Task: estimate the LDA result for tetragonal CdIn2GeSb4 (space group I-42m, tetragonal).
Answer: bulk modulus B 48 GPa

Q: What does r²SCAN give for orthorhombic lithium samarium germanide (Li4Sm3Ge4) (space group Immm, orthorhombic)?
A: The elastic modulus c44 is 38.4 GPa, the elastic modulus c55 is 54.6 GPa and the elastic modulus c66 is 67.0 GPa.

Task: estimate the r²SCAN result for tetragonal platinum germanide (Pt2Ge) (space group I4/mmm, tetragonal).
Answer: mass density 15.42 g/cm3, energy relative to competing phases -33 meV per atom, cohesion energy 5.51 eV/atom and density of states at the Fermi level 0.25 per eV per atom

Task: estimate the r²SCAN result for TaNb2Ge (space group I-4).
Answer: ħω_p 1.42 eV, Fermi velocity v_F (rms) 1.54 ×10⁵ m/s, ρλ 40.8 ×10⁻¹⁶ Ω m², minimum plasma frequency 1.14 eV, maximum Drude plasma frequency 1.55 eV and figure of merit ρλ along the optimal transport axis 35.5 ×10⁻¹⁶ Ω m²

Q: What does r²SCAN+rVV10 give for a cubic HfMo2(111)/orthorhombic Fe3C(010) junction?
A: The work of separation W_sep is 5.14 J m-2, the minimum interfacial distance is 2.31 Å and the contact potential across the interface is 0.53 eV.

Task: estimate the MACE-MPA-0+D3(BJ) (machine-learned potential) result for C3H6NSb (space group C2/c) (at 1 GPa) (remark: doubtful: it relaxed to a cell whose proportions differ from the given one's by over 8%).
Answer: minimum optical phonon frequency ω_min at the Γ point (imaginary modes negative) 31.00 cm-1

Task: estimate the r²SCAN+rVV10 result for monoclinic In4Sn2Bi5 intermetallic (space group C2/m, monoclinic).
Answer: width of the hyperbolic frequency range 0.00 eV and mean imaginary part of the interband dielectric function from 800 to 2500 nm 76

Q: What does r²SCAN give for Mg2AgZn3 (space group R-3m)?
A: The mean Bader charge on magnesium atoms is 1.54 e, the mean Bader charge on silver atoms is -1.28 e and the mean Bader charge on zinc atoms is -0.60 e.

Task: estimate the r²SCAN+rVV10 result for a cubic Al(111)/tetragonal Ta2Ni(101) junction, lattice match 3.
Answer: work of separation W_sep 4.27 J m-2, minimum interfacial distance 2.29 Å and contact potential across the interface -0.306 eV

Task: estimate the r²SCAN+U result for monoclinic lanthanum cobalt indium oxide (La2CoInO6) (space group P2_1/c, monoclinic) (T/K = 300).
Answer: cutoff frequency for 50% of the phonon heat transport in 100 nm grains 68 cm-1 and cutoff frequency for 90% of the phonon heat transport in 100 nm grains 238 cm-1

Task: estimate the r²SCAN with HSE06 band edges result for Tm(i) in rhombohedral thulium uranium oxide (Tm6UO12) (space group R-3, rhombohedral) (remark: further charges may be stable).
Answer: number of unpaired electrons outside 4f shells in charge state +3 0.00 and number of unpaired electrons outside 4f shells in charge state +2 1

Q: What does r²SCAN give for tetragonal La2Pt3AuGa4 intermetallic (space group P-4m2, tetragonal)?
A: The mean Bader charge on lanthanum atoms is 1.67 e, the mean Bader charge on platinum atoms is -1.38 e, the mean Bader charge on gold atoms is -0.85 e and the mean Bader charge on gallium atoms is 0.41 e.

Q: What does r²SCAN+rVV10 give for orthorhombic potassium pentaselenide (space group P2_12_12_1, orthorhombic)?
A: The magnetization M is 0.0 Bohr magnetons per atom.

Task: estimate the HSE result for the (100) surface of monoclinic nickel chromium sulfide (NiCr2S4) (space group C2/m, monoclinic) (outermost layer a half layer of Ni, subsurface S, from the bulk band edges).
Answer: surface EA 4.8 eV

Q: What does r²SCAN+rVV10 give for monoclinic ordered Ba2Sb0.5P0.5 (space group C2/c, monoclinic)?
A: The cohesion energy is 3.59 eV/atom, the mass density is 4.69 g/cm3 and the formation energy with SOC is -1.047 eV/atom.

Task: estimate the r²SCAN result for orthorhombic calcium thiogallate (space group Fddd, orthorhombic) (T/K = 300).
Answer: κ_L,a 2.9 W/(m K), LTC along the b-axis 2.1 W/(m K) and c-axis phonon thermal conductivity k_ph 1.5 W/(m K)

Task: estimate the r²SCAN result for CoNi3Ge4 (space group Pm).
Answer: magnetization M 0.0 Bohr magnetons per atom

Task: estimate the HSE result for Sn2SSe (space group Pmn21).
Answer: calculated energy band gap 1.0 eV

Task: estimate the r²SCAN with HSE06 band edges result for PtTe2/6H-SiC(000-1) (remark: this method failed its lab check).
Answer: Schottky barrier Φ_n 1.44 eV and Schottky barrier Φ_p 1.47 eV

Task: estimate the r²SCAN with HSE06 band edges result for Si(As) in tetragonal magnesium arsenide (MgAs2) (space group I4_122, tetragonal).
Answer: emission bandwidth at room temperature for electron capture by a center of charge 0 0.30 eV

Task: estimate the r²SCAN result for rhombohedral Mg2Ti2Pt3 intermetallic (space group R3m, rhombohedral).
Answer: minimum Mg–Pt interatomic distance 2.62 Å and minimum Ti–Pt interatomic distance 2.62 Å

Q: What does r²SCANh give for orthorhombic palladium diselenide (space group Pbca, orthorhombic)?
A: The formation energy from the elements is -0.4 eV/atom.

Q: What does r²SCAN give for orthorhombic BZO (space group Imma, orthorhombic)?
A: The bulk modulus B is 156 GPa.

Q: What does r²SCAN give for tetragonal TiPdZn intermetallic (space group I4mm, tetragonal)?
A: The principal component of the electric field gradient at the titanium site is 1.26 ×10²¹ V/m², the quadrupole asymmetry parameter for titanium is 0.00, the size of the Ti NMR quadrupolar coupling C_Q is 7.55 MHz, the maximum titanium nuclear quadrupole resonance (NQR) frequency is 1.62 MHz, the principal component of the electric field gradient at the palladium site is -0.55 ×10²¹ V/m² and the quadrupole asymmetry parameter for palladium is 0.00.